First-principles data

crystal & symmetry & system & method & remark & result \\
\hline
Pd₂Bi₂Te & #36 & - & DFT (r2SCAN) & - & optical dielectric constant (real part, 633 nm) -9.7; imaginary part of the dielectric constant at a wavelength of 633 nm 26 \\
amorphous Zr65Au13Ni12Si10 & - & - & DFT (r2SCAN) & a learned potential made the glass & harmonic heat capacity at 500 K 0.258 J/(g K); harmonic heat capacity at 600 K 0.260 J/(g K) \\
NiPt₂Au & #123 & - & DFT (r2SCAN) & - & EFG tensor eigenvalue Vzz for Ni 0.71 ×10²¹ V/m²; (Vxx − Vyy)/Vzz at the Ni site 0.00; modulus of the nickel nuclear quadrupole coupling e²Qq/h 2.78 MHz; highest zero-field quadrupole resonance frequency of the Ni nuclei 1.39 MHz \\
CaNiIn₅ & #123 & (100) face, terminated by half a plane of In, with CaNiIn₂ beneath & DFT (r2SCAN) & - & vacuum work function 3.95 eV \\
ordered Mg₀.₄Cd₀.₆Te₀.₂S₀.₈ & #119 & - & GW (G0W0 from r²SCAN) & - & calculated Eg (direct) 2.35 eV; Z_VBM 0.79; CBM quasiparticle weight Z 0.81; calculated band gap with SOC 2.14 eV; calculated lowest direct energy gap with spin–orbit effects 2.14 eV \\
K4Na2TeO6 & P21/c & electrons & r²SCAN with spin–orbit coupling & - & thermoelectric power (TEP) at 300 K with doping of 1e+18 per cubic centimetre -393 μV/K; thermoelectric power (TEP) at 300 K with doping of 1e+19 per cubic centimetre -203 μV/K; thermoelectric power (TEP) at 300 K with doping of 1e+20 per cubic centimetre -63 μV/K \\
SrHfGeO₅ & #15 & - & DFT (r2SCAN) & - & average QTAIM charge of Sr 1.66 e; average QTAIM charge of Hf 2.74 e; average QTAIM charge of Ge 2.46 e; average QTAIM charge of O -1.37 e \\
gallium arsenide (GaAs) & - & B–Si defect pair (BGa–SiAs) & hybrid DFT (HSE06) & B_Ga–Si_As(-1) can rearrange into a lower defect & μ_spin(q = -1) 0 μ_B \\